First-principles data

Q: What does DFT-HSE06 give for interstitial Sc in CaSc2S4 (space group Pnma) (remark: further charges may be stable)?
A: The triple donor level (2+/3+) above Ev is 1.61 eV, the triple donor level (2+/3+) below Ec is 0.66 eV, the double donor level (+/2+) above Ev is 2.07 eV and the double donor level (+/2+) below Ec is 0.20 eV.

Task: estimate the r²SCAN+rVV10 result for Sn2CaSrS4 (space group P2/m).
Answer: elastic constant C46 17.3 GPa

Task: estimate the DFT-r2SCAN result for a beryllium monoxide(10-10) slab (space group P63/m) (BeO termination above Be, from the bulk band edges).
Answer: surface electron affinity (EA) 0.57 eV
Experiment gives BeO (P63mc) a surface electron affinity of 1.5 eV.

Task: estimate the DFT-HSE06 result for FeLaBa2O6 (space group Fm-3m).
Answer: calculated E_gap 2.66 eV